First-principles data

Crystal, Symmetry, Functional, Remark, Result
tantalum monosulfide, P63/mmc, BLYP, -, conventional cell volume (4 atoms) 65.19 Å³
Ba2ScBiO6, R-3, HSE, doubtful, unit cell volume (hexagonal axes) 437.3 Å³; number of atoms in the cell 30
wurtzite cadmium monosulfide, -, GGA-PBE, -, volume of the unit cell 104.7 Å³; number of atoms in the cell 4
SrMg2InSn, I4mm, PET-OMAD-S (machine-learned potential), -, unit cell volume (10 atoms) 272.5 Å³